Calculated properties

formula & space group & method & result \\
\hline
triclinic C$_{16}$H$_{34}$Cu$_{2}$N$_{8}$O$_{2}$PtS$_{4}$ & P-1 & r2SCAN+rVV10 & cohesive energy with SOC 4.20 eV/atom \\
monoclinic ZnNi$_{4}$Sb & C2/m & DFT-r2SCAN & single-crystal elastic constant C44 58.4 GPa; single-crystal elastic constant C55 32.6 GPa; single-crystal elastic constant C66 64.2 GPa; single-crystal elastic constant C15 17.7 GPa; single-crystal elastic constant C25 -24.4 GPa; single-crystal elastic constant C35 -7.7 GPa \\
SrZnO2 & Pnma & DFT-HSE06 & bulk modulus K at the HSE06 level 100 GPa; elastic shear modulus μ at the HSE06 level 55 GPa; Young's modulus calculated with HSE06 140 GPa \\
rhombohedral Al$_{6}$Ga$_{12}$Ge & R-3 & DFT-r2SCAN & EFG tensor eigenvalue V$_{zz}$ for Al 1.51 ×10²¹ V/m²; EFG asymmetry parameter η at the Al site 0.52; absolute value of eQV_zz/h at the aluminum nucleus 5.36 MHz; highest zero-field quadrupole resonance frequency of the Al nuclei 1.53 MHz; EFG tensor eigenvalue V$_{zz}$ for Ge 4.61 ×10²¹ V/m²; EFG asymmetry parameter η at the Ge site 0.00 \\
NaLiFe2P2 & P4mm & DFT-r2SCAN & largest spin magnetic moment in an atom-centered sphere 2.54 μ_B \\
rosenhahnite (Ca$_{3}$Si$_{3}$O$_{10}$H$_{2}$) & - & DFT-r2SCAN & mean atoms-in-molecules (AIM) charge on Ca 1.64 e; mean atoms-in-molecules (AIM) charge on H 0.64 e; mean atoms-in-molecules (AIM) charge on Si 3.31 e; mean atoms-in-molecules (AIM) charge on O -1.61 e \\
tetragonal SnMg$_{2}$Se$_{4}$ & I-42m & DFT-r2SCAN & lowest zone-center optical phonon frequency (negative if imaginary) 69.71 cm⁻¹; direction-averaged optical dielectric constant 5.069; direction-averaged n(0) 2.251; n$_{e}$ − n$_{o}$ 0.060 \\
BaCd(SeO4)2 & R-3 & DFT-r2SCAN & basal-plane hole effective mass 4.1 m₀; hole effective mass along [001] 15 m₀ \\
tetragonal BiBaLi & P4/nmm & SevenNet-0 (machine-learned potential) & atomic volume 32.4 A^3/atom \\
LiNb3O8 & Cm & DFT-PBEsol & lowest zone-center optical phonon frequency (negative if imaginary) 68.83 cm⁻¹; direction-averaged optical dielectric constant 4.953; direction-averaged n(0) 2.225 \\
cubic Au$_{5}$Sr & F-43m & DFT-r2SCAN & number of electrons in occupied 5d states per Au atom 9.8; occupied Au 5d band center relative to the Fermi level -4.58 eV \\
tetragonal Fe$_{2}$HfSc & P4/mmm & DFT-r2SCAN & EFG tensor eigenvalue V$_{zz}$ for Sc 1.55 ×10²¹ V/m²; EFG asymmetry parameter η at the Sc site 0.78; absolute value of eQV_zz/h at the scandium nucleus 8.25 MHz; highest zero-field quadrupole resonance frequency of the Sc nuclei 1.65 MHz; EFG tensor eigenvalue V$_{zz}$ for Hf -14.2 ×10²¹ V/m²; EFG asymmetry parameter η at the Hf site 0.48 \\